First-principles data

r2SCAN run on (001)-oriented tetragonal BaMg2PtAg surface (I4mm, tetragonal), Ba-terminated, with Pt beneath finished: vacuum work function = 2.21 eV
PBEsol run on Sc6IrSb2 (P-62m), (10-10) surface, 19.8 Å film finished: vacuum work function = 3.31 eV
r2SCAN run on (001)-oriented tetragonal UCoGa5 surface (P4/mmm, tetragonal), terminated by 2 Ga, with Co beneath finished: vacuum work function = 4.05 eV
r2SCAN run on (001)-oriented tetragonal EuPd2P2 surface (I4/mmm, tetragonal), terminated by a half-occupied layer of P, with 2 Pd beneath finished: vacuum work function = 4.74 eV
r2SCAN run on (201)-oriented monoclinic Nb2VC2 surface (C2/m, monoclinic) finished: vacuum work function = 3.41 eV
r2SCAN run on (010)-oriented orthorhombic BiIn2Te3 surface (Immm, orthorhombic) finished: vacuum work function = 4.30 eV
r2SCAN run on (0001)-oriented rhombohedral Pd6Te surface (R-3m, rhombohedral), Te-terminated, with Pd beneath finished: vacuum work function = 4.55 eV
r2SCAN run on SnAs (P63/mmc), (10-10) surface, 6.9 Å film finished: vacuum work function = 4.84 eV
r2SCAN run on (110)-oriented tetragonal YCr4Al8 surface (I4/mmm, tetragonal), terminated by a half-occupied layer of Cr, with 2 Al beneath finished: vacuum work function = 4.28 eV
r2SCAN run on (103)-oriented tetragonal Ti2TcFe surface (P4/mmm, tetragonal) finished: vacuum work function = 4.17 eV
r2SCAN run on LiY3Zn2 (P-3m1), (01-13) surface finished: vacuum work function = 3.25 eV
r2SCAN run on La3Pt2Si2N3 (I4/mmm), (101) surface, ending in half a plane of La over Pt finished: vacuum work function = 2.99 eV